{"compound": "RbNa2Sn2Cl7", "space_group": "Imm2", "method": "r2SCAN+rVV10", "cell volume V [Å³]": 674.6, "number of formula units Z": 2}
{"compound": "V6Mn5Ni", "space_group": "Immm, No. 71", "method": "r²SCAN", "cell volume V [Å³]": 312.2, "number of atoms in the cell": 24, "volume per atom [Å³]": 13.01}
{"compound": "TiSi2O6", "space_group": "C222, No. 21", "method": "LDA", "cell volume V (18 atoms) [Å³]": 274.4}
{"compound": "Ba2GeSiP4", "space_group": "P42/nnm, No. 134", "method": "r²SCAN", "cell volume V [Å³]": 541.8, "number of formula units Z": 2}
{"compound": "LiMgSeI", "space_group": "R3m, No. 160", "method": "PBEsol", "cell volume V (hexagonal axes) [Å³]": 340.5, "number of atoms in the cell": 12}
{"compound": "Rb2Ag2SrI6", "space_group": "C2/m, No. 12", "method": "r2SCAN+rVV10", "cell volume V (Z = 2) [Å³]": 958.1}
{"compound": "Zr3Ni16Ru4P6", "space_group": "R3m, No. 160", "method": "r²SCAN", "cell volume V (hexagonal axes) [Å³]": 1067, "number of atoms in the cell": 87}
{"compound": "Cr2NCl", "space_group": "P3m1, No. 156", "method": "PET-OMat-S (machine-learned potential)", "cell volume V [Å³]": 56.42, "number of atoms in the cell": 4}
{"compound": "Ca7Pb6La2Ge6Si3O34", "space_group": "Pm", "method": "r²SCAN", "cell volume V (Z = 1) [Å³]": 877.0}
{"compound": "Zr3NiCu2Al3", "space_group": "P-62m, No. 189", "method": "HSE06", "cell volume V (Z = 1) [Å³]": 146.8, "volume per atom [Å³]": 16.32}
{"compound": "Sr6TeSe5", "space_group": "C2/m", "method": "r2SCAN+rVV10", "cell volume V (24 atoms) [Å³]": 755.8, "volume per atom [Å³]": 31.49}
{"compound": "Ta3S4", "space_group": "P63/m", "method": "r²SCAN", "cell volume V [Å³]": 268.4, "number of formula units Z": 2}
{"compound": "Sr3Ga2As4", "space_group": "C2/c, No. 15", "method": "r2SCAN+D3(BJ)", "cell volume V (Z = 4) [Å³]": 956.0, "volume per atom [Å³]": 26.55}
{"compound": "zinc blende GaN", "method": "r2SCAN+D4", "cell volume V (Z = 4) [Å³]": 90.70}
{"compound": "LaSi2", "space_group": "P4132, No. 213", "method": "PET-OMAD-S (machine-learned potential)", "cell volume V (Z = 4) [Å³]": 258.7, "volume per atom [Å³]": 21.56}
{"compound": "In2Al4P3As3", "space_group": "P3m1, No. 156", "method": "GFN1-xTB (tight binding)", "cell volume V (12 atoms) [Å³]": 278.5}
{"compound": "MgV4AlC2", "space_group": "P-6m2, No. 187", "method": "SOGGA", "cell volume V [Å³]": 98.34, "number of atoms in the cell": 8}
{"compound": "Zn2STe", "space_group": "C2, No. 5", "method": "r²SCAN", "cell volume V [Å³]": 190.7, "number of atoms in the cell": 8}
{"compound": "La2RuGe", "space_group": "Amm2, No. 38", "method": "rMS-RPBEl", "cell volume V [Å³]": 200.7, "number of formula units Z": 2, "volume per atom [Å³]": 25.08}
{"compound": "NbAu", "space_group": "P4/mmm, No. 123", "method": "r²SCAN", "cell volume V [Å³]": 34.78, "number of atoms in the cell": 2}
{"compound": "Sc2HfLi", "space_group": "P4/mmm, No. 123", "method": "MACE-MPA-0 (machine-learned potential)", "cell volume V [Å³]": 90.41, "number of atoms in the cell": 4, "volume per atom [Å³]": 22.60}
{"compound": "HfZrCN", "space_group": "R3m, No. 160", "method": "MACE-MPA-0 (machine-learned potential)", "cell volume V (hexagonal axes) [Å³]": 147.2, "number of atoms in the cell": 12}
{"compound": "Al3N2P", "space_group": "Cmc21, No. 36", "method": "PBEsol", "cell volume V (Z = 4) [Å³]": 312.0}
{"compound": "Co3P2O8", "space_group": "Cmce, No. 64", "method": "r²SCAN", "cell volume V [Å³]": 508.5, "number of atoms in the cell": 52}